DFT results

Formula, Symmetry, Method, Result
monoclinic VMg3O4, P2/c, r2SCAN+U, shear modulus G 127 GPa; Young's modulus 306 GPa
HfFeIn5, P4/mmm, r2SCAN+SOC, magnetic anisotropy constant K -1.44 MJ/m³